First-principles data

Compound & Space group & Case & Method & Remark & Result \\
\hline
K3(SeO4)F & I4/mcm & interstitial O & r2SCAN with HSE06 band edges & - & zero-phonon line for hole capture in charge state -1 3.75 eV; reorganisation energy λ for hole capture by a centre of charge -1 2.52 eV; PL peak position for radiative hole capture by the -1 charge state 1.22 eV; 300 K emission peak width (FWHM) for capture of a VBM hole by the -1 charge state 0.88 eV \\
BaF7Ta & Pa-3 & S atom occupying a F lattice site (S_F), site 24d at 0.05 0.12 0.26 & r2SCAN with HSE06 band edges & further charges may be stable & zero-phonon line for hole capture in charge state -1 4.86 eV; reorganisation energy λ for hole capture by a centre of charge -1 1.58 eV; mean phonon energy ħω for hole capture at q = -1 37 meV; lower limit on the Huang–Rhys factor for hole capture by a center of charge -1 42.9; classical hole capture barrier from the configuration coordinate diagram (initial charge -1) 1.70 eV; PL peak position for radiative hole capture by the -1 charge state 3.28 eV \\
ordered Mg$_{0.25}$Zn$_{0.75}$Se & I$\bar{4}$2m, #121 & Mg-site Li & r2SCAN with HSE06 band edges & further charges may be stable & zero-phonon line for electron capture in charge state 0 2.29 eV; reorganization energy for electron capture by the q = 0 defect 0.54 eV; mean phonon energy E$_{ph}$ for capture of an electron by the 0 charge state 23 meV; lower-bound estimate of the Huang–Rhys parameter S for electron trapping in charge state 0 23.1; classical barrier height E$_b$ for radiationless electron capture at defect charge 0 1.43 eV; peak emission energy E$_{em}$ for electron capture at charge 0 (if radiative) 1.75 eV \\
DyPS4 & I41/acd & Mg atom occupying a Dy lattice site (Mg_Dy), site 8a at 0 0.25 0.38 & r2SCAN with HSE06 band edges & - & zero-phonon line for electron capture in charge state 0 2.44 eV; reorganization energy for electron capture by the q = 0 defect 0.52 eV; mean phonon energy E$_{ph}$ for capture of an electron by the 0 charge state 37 meV; lower-bound estimate of the Huang–Rhys parameter S for electron trapping in charge state 0 14.3; classical barrier height E$_b$ for radiationless electron capture at defect charge 0 1.76 eV; peak emission energy E$_{em}$ for electron capture at charge 0 (if radiative) 1.92 eV \\
TaOI$_2$ & C2/m, #12 & O monovacancy & r2SCAN+rVV10 with HSE06 band edges & - & zero-phonon line for electron capture in charge state +2 0.86 eV; reorganization energy for electron capture by the q = +2 defect 0.42 eV; mean phonon energy E$_{ph}$ for capture of an electron by the +2 charge state 57 meV; lower-bound estimate of the Huang–Rhys parameter S for electron trapping in charge state +2 7.4; classical barrier height E$_b$ for radiationless electron capture at defect charge +2 0.11 eV; peak emission energy E$_{em}$ for electron capture at charge +2 (if radiative) 0.44 eV \\
Ca$_5$Si$_2$N$_6$ & C2/m, #12 & N-site C, 4i position, fractional coordinates 0.36, 0, 0.07 & r2SCAN with HSE06 band edges & - & zero-phonon line for electron capture in charge state 0 2.23 eV; reorganization energy for electron capture by the q = 0 defect 0.76 eV; mean phonon energy E$_{ph}$ for capture of an electron by the 0 charge state 67 meV; lower-bound estimate of the Huang–Rhys parameter S for electron trapping in charge state 0 11.4; classical barrier height E$_b$ for radiationless electron capture at defect charge 0 0.70 eV; peak emission energy E$_{em}$ for electron capture at charge 0 (if radiative) 1.46 eV \\
PbB$_4$O$_7$ & Pmn2$_1$, #31 & Pb monovacancy & r2SCAN with HSE06 band edges & - & zero-phonon line for electron capture in charge state -1 4.39 eV; reorganization energy for electron capture by the q = -1 defect 1.62 eV; mean phonon energy E$_{ph}$ for capture of an electron by the -1 charge state 109 meV; classical barrier height E$_b$ for radiationless electron capture at defect charge -1 1.19 eV; peak emission energy E$_{em}$ for electron capture at charge -1 (if radiative) 2.77 eV; spectral width of the emission at T = 300 K (e⁻ capture, initial q = -1) 1.00 eV \\
Tb$_3$ONSe$_2$ & C2/m, #12 & N monovacancy & r2SCAN with HSE06 band edges & further charges may be stable & zero-phonon line for hole capture in charge state +1 1.76 eV; reorganisation energy λ for hole capture by a centre of charge +1 0.37 eV; mean phonon energy ħω for hole capture at q = +1 31 meV; lower limit on the Huang–Rhys factor for hole capture by a center of charge +1 12.3; classical hole capture barrier from the configuration coordinate diagram (initial charge +1) 1.29 eV; PL peak position for radiative hole capture by the +1 charge state 1.39 eV \\
β-Ga$_2$O$_3$ & C2/m, #12 & Ga-site Bi, 4i position, fractional coordinates 0.34, 0, 0.19 & DD-RSH-CAM & further charges may be stable & zero-phonon line for hole capture in charge state +1 2.94 eV; reorganisation energy λ for hole capture by a centre of charge +1 1.26 eV; mean phonon energy ħω for hole capture at q = +1 70 meV; lower limit on the Huang–Rhys factor for hole capture by a center of charge +1 18.1; classical hole capture barrier from the configuration coordinate diagram (initial charge +1) 0.56 eV; PL peak position for radiative hole capture by the +1 charge state 1.68 eV \\
lithium tantalum niobium oxide Li$_4$TaNb$_3$O$_{12}$ & R3, #146 & Li-site Cr, site at 0 0 0.5, multiplicity 3, Wyckoff letter a & r2SCAN with HSE06 band edges & further charges may be stable & zero-phonon line for electron capture in charge state +3 3.16 eV; reorganization energy for electron capture by the q = +3 defect 0.96 eV; mean phonon energy E$_{ph}$ for capture of an electron by the +3 charge state 76 meV; lower-bound estimate of the Huang–Rhys parameter S for electron trapping in charge state +3 12.5; classical barrier height E$_b$ for radiationless electron capture at defect charge +3 1.27 eV; peak emission energy E$_{em}$ for electron capture at charge +3 (if radiative) 2.20 eV \\
cadmium beryllium telluride Cd$_3$BeTe$_4$ & I$\bar{4}$2m, #121 & Cd self-interstitial & r2SCAN+rVV10 with HSE06 band edges & further charges may be stable & zero-phonon line for electron capture in charge state +2 1.05 eV; reorganization energy for electron capture by the q = +2 defect 0.72 eV \\
terbium sulfide Tb$_2$S$_3$ & Pnma, #62 & S-site P, 4c (0.12, 0.25, 0.94) & r2SCAN with HSE06 band edges & - & zero-phonon line for hole capture in charge state -1 0.96 eV; reorganisation energy λ for hole capture by a centre of charge -1 0.35 eV; mean phonon energy ħω for hole capture at q = -1 26 meV; lower limit on the Huang–Rhys factor for hole capture by a center of charge -1 13.7; classical hole capture barrier from the configuration coordinate diagram (initial charge -1) 0.27 eV; PL peak position for radiative hole capture by the -1 charge state 0.61 eV \\
α-PbO2-type GeO$_2$ & - & O-site N & r2SCAN with HSE06 band edges & - & zero-phonon line for hole capture in charge state -1 2.88 eV; reorganisation energy λ for hole capture by a centre of charge -1 1.11 eV; mean phonon energy ħω for hole capture at q = -1 65 meV; lower limit on the Huang–Rhys factor for hole capture by a center of charge -1 17.2; classical hole capture barrier from the configuration coordinate diagram (initial charge -1) 0.70 eV; PL peak position for radiative hole capture by the -1 charge state 1.77 eV \\
InSbS3 & Pnma & N on S's site, site 4c at 0.31 0.25 0.21 & r2SCAN+rVV10 with HSE06 band edges & - & zero-phonon line for electron capture in charge state 0 1.72 eV; reorganization energy for electron capture by the q = 0 defect 0.50 eV; mean phonon energy E$_{ph}$ for capture of an electron by the 0 charge state 26 meV; lower-bound estimate of the Huang–Rhys parameter S for electron trapping in charge state 0 18.8; classical barrier height E$_b$ for radiationless electron capture at defect charge 0 0.75 eV; peak emission energy E$_{em}$ for electron capture at charge 0 (if radiative) 1.22 eV \\
Li$_4$Ca$_2$MgSi$_2$N$_6$ & C2/m, #12 & Mg monovacancy & r2SCAN with HSE06 band edges & - & zero-phonon line for electron capture in charge state -1 3.02 eV; reorganization energy for electron capture by the q = -1 defect 0.60 eV; mean phonon energy E$_{ph}$ for capture of an electron by the -1 charge state 71 meV; lower-bound estimate of the Huang–Rhys parameter S for electron trapping in charge state -1 8.4; classical barrier height E$_b$ for radiationless electron capture at defect charge -1 2.47 eV; peak emission energy E$_{em}$ for electron capture at charge -1 (if radiative) 2.43 eV \\
scheelite-type HfGeO$_4$ & - & Hf-site Tb & r2SCAN with HSE06 band edges & - & zero-phonon line for electron capture in charge state 0 5.23 eV; reorganization energy for electron capture by the q = 0 defect 1.32 eV; mean phonon energy E$_{ph}$ for capture of an electron by the 0 charge state 59 meV; lower-bound estimate of the Huang–Rhys parameter S for electron trapping in charge state 0 22.5; classical barrier height E$_b$ for radiationless electron capture at defect charge 0 2.88 eV; peak emission energy E$_{em}$ for electron capture at charge 0 (if radiative) 3.91 eV \\
Ba$_4$Nb$_2$TeO$_{12}$ & R3m, #160 & Nb-site Fe, site at 0 0 0.29, multiplicity 3, Wyckoff letter a & r2SCAN with HSE06 band edges & - & zero-phonon line for hole capture in charge state -4 2.95 eV; reorganisation energy λ for hole capture by a centre of charge -4 0.77 eV; mean phonon energy ħω for hole capture at q = -4 50 meV; 300 K emission peak width (FWHM) for capture of a VBM hole by the -4 charge state 0.54 eV \\
high-BaSi$_2$O$_5$ & - & O-site N, frac. coords [0.24, 0.44, 0.78], Wyckoff symbol 8f & r2SCAN with HSE06 band edges & - & zero-phonon line for electron capture in charge state 0 3.93 eV; reorganization energy for electron capture by the q = 0 defect 1.46 eV; mean phonon energy E$_{ph}$ for capture of an electron by the 0 charge state 86 meV; lower-bound estimate of the Huang–Rhys parameter S for electron trapping in charge state 0 17.0; peak emission energy E$_{em}$ for electron capture at charge 0 (if radiative) 2.47 eV \\
orthorhombic Y$_2$W$_3$O$_{12}$ & - & Y self-interstitial & r2SCAN with HSE06 band edges & further charges may be stable & zero-phonon line for hole capture in charge state +2 3.47 eV; reorganisation energy λ for hole capture by a centre of charge +2 1.40 eV; mean phonon energy ħω for hole capture at q = +2 75 meV; lower limit on the Huang–Rhys factor for hole capture by a center of charge +2 18.6; classical hole capture barrier from the configuration coordinate diagram (initial charge +2) 0.76 eV; PL peak position for radiative hole capture by the +2 charge state 2.07 eV \\
sodium praseodymium oxide NaPrO$_2$ & I4$_1$/amd, #141 & Pr monovacancy & r2SCAN with HSE06 band edges & - & zero-phonon line for electron capture in charge state -2 2.76 eV; reorganization energy for electron capture by the q = -2 defect 0.98 eV; mean phonon energy E$_{ph}$ for capture of an electron by the -2 charge state 46 meV; lower-bound estimate of the Huang–Rhys parameter S for electron trapping in charge state -2 21.4; classical barrier height E$_b$ for radiationless electron capture at defect charge -2 0.81 eV; peak emission energy E$_{em}$ for electron capture at charge -2 (if radiative) 1.78 eV \\
Pb$_2$(BO$_3$)Br & P321, #150 & H at an interstitial site & r2SCAN with HSE06 band edges & - & zero-phonon line for hole capture in charge state -1 2.25 eV; reorganisation energy λ for hole capture by a centre of charge -1 1.78 eV \\
Ba5Re3O15Cl & P63cm & O vacancy, site 12d at 0.13 0.39 0.94 & r2SCAN with HSE06 band edges & further charges may be stable & zero-phonon line for hole capture in charge state +1 2.22 eV; reorganisation energy λ for hole capture by a centre of charge +1 1.29 eV; mean phonon energy ħω for hole capture at q = +1 50 meV; lower limit on the Huang–Rhys factor for hole capture by a center of charge +1 26.0; classical hole capture barrier from the configuration coordinate diagram (initial charge +1) 0.16 eV; PL peak position for radiative hole capture by the +1 charge state 0.92 eV \\
K2ZrGe2O7 & C2/c & Zr on Ge's site & r2SCAN with HSE06 band edges & - & zero-phonon line for electron capture in charge state +1 4.61 eV; reorganization energy for electron capture by the q = +1 defect 1.40 eV; mean phonon energy E$_{ph}$ for capture of an electron by the +1 charge state 53 meV; lower-bound estimate of the Huang–Rhys parameter S for electron trapping in charge state +1 26.4; classical barrier height E$_b$ for radiationless electron capture at defect charge +1 1.84 eV; peak emission energy E$_{em}$ for electron capture at charge +1 (if radiative) 3.21 eV \\
molybdenum oxide MoO$_3$ & Pna2$_1$, #33 & Mo-site Sb & r2SCAN with HSE06 band edges & - & zero-phonon line for electron capture in charge state 0 2.00 eV; reorganization energy for electron capture by the q = 0 defect 1.14 eV; mean phonon energy E$_{ph}$ for capture of an electron by the 0 charge state 50 meV; lower-bound estimate of the Huang–Rhys parameter S for electron trapping in charge state 0 22.5; classical barrier height E$_b$ for radiationless electron capture at defect charge 0 0.16 eV; peak emission energy E$_{em}$ for electron capture at charge 0 (if radiative) 0.86 eV \\